Computed values

According to r2SCAN, Ga4Mg2Ca (space group C2/c) has a resistivity–mean free path product along the worst axis of 28.8 ×10⁻¹⁶ Ω m².
At the r2SCAN level, MnCoS4 (space group P2_1/c) shows a resistivity–mean free path product along the worst axis of 72.2 ×10⁻¹⁶ Ω m² and a charge-current spin polarization Pj of -18 %.
At the r2SCAN level, InMg4Ba (space group Cmcm) shows a resistivity–mean free path product along the worst axis of 29.8 ×10⁻¹⁶ Ω m².
According to r2SCAN, Y2Ru5ZnB2 (space group P4/mbm) has a resistivity–mean free path product along the worst axis of 21.5 ×10⁻¹⁶ Ω m².
At the r2SCAN+rVV10 level, La2SrSe3 (space group P-3m1) shows a resistivity–mean free path product along the worst axis of 96.1 ×10⁻¹⁶ Ω m².
According to r2SCAN, ZnMg3Ba4 (space group Pmm2) has a resistivity–mean free path product along the worst axis of 114 ×10⁻¹⁶ Ω m² and a charge-current spin polarization Pj of -4 %.
According to r2SCAN, PtIrRhZr (space group Pmmm) has a resistivity–mean free path product along the worst axis of 10.9 ×10⁻¹⁶ Ω m².
According to r2SCAN, La3Rh2Ga9 (space group Immm) has a resistivity–mean free path product along the worst axis of 32.7 ×10⁻¹⁶ Ω m².
According to r2SCAN, W14VTi (space group Cmmm) has a resistivity–mean free path product along the worst axis of 12.1 ×10⁻¹⁶ Ω m².
At the r2SCAN level, Y4PdPt3 (space group Pmm2) shows a resistivity–mean free path product along the worst axis of 28.3 ×10⁻¹⁶ Ω m².
According to r2SCAN, LaGa2 (space group I41/amd) has a resistivity–mean free path product along the worst axis of 17.6 ×10⁻¹⁶ Ω m².
According to r2SCAN, Al3La9O2 (space group P-3m1) has a resistivity–mean free path product along the worst axis of 25.7 ×10⁻¹⁶ Ω m².